Calculated properties

[r²SCAN] rhombohedral BaMnS6 (space group R-3): magnetic moment per formula unit = 0.00 μB